Computed values

formula  space group  method  result
C8H12Br4  P21/c  r2SCAN+rVV10  mean phonon frequency (C) 804 cm-1; mean phonon frequency (H) 1696 cm-1; mean phonon frequency (Br) 101 cm-1
Hg3Be5S7Se  P3m1  PBEsol  volume 18.2 Å³ per atom